r²SCAN+rVV10 predicts that Ba1 Na3 Sb3 Sr2 (space group Amm2) (temperature: 600 K) has a cubic anharmonic force as a percentage of the harmonic force at classical thermal displacements of 28, a percentage contribution of four-phonon processes to the scattering of heat-carrying phonons of 13 and a tunnelling contribution as a percentage of thermal conductivity of 11.
r²SCAN+rVV10 gives Cl7 Cs2 K1 Sn2 (space group I4/mmm) a Bader partial charge averaged over Cs sites of 0.88 e, a Bader partial charge averaged over K sites of 0.92 e, a Bader partial charge averaged over Sn sites of 1.33 e and a Bader partial charge averaged over Cl sites of -0.76 e.
PBEsol+DMFT predicts that Zn_In (site 1 of 3) in In6 Rh1 (space group P4/mmm) (Zn doping level: 8.33%) has a maximum long-time d-shell magnetic moment in the paramagnetic phase of 0.000 μB and a max. d-shell μ_inst of 1.106 μB.
HSE06 + spin-orbit coupling gives conduction-band electrons in brookite TiO2 (space group Pbca) a Seebeck coefficient at 600 K and a carrier concentration of 1e+18 cm⁻³ of -656 μV K⁻¹, a Seebeck coefficient at 600 K and a carrier concentration of 1e+19 cm⁻³ of -458 μV K⁻¹, a Seebeck coefficient at 600 K and a carrier concentration of 1e+20 cm⁻³ of -263 μV K⁻¹ and a Seebeck coefficient at 600 K and a carrier concentration of 1e+21 cm⁻³ of -91 μV K⁻¹.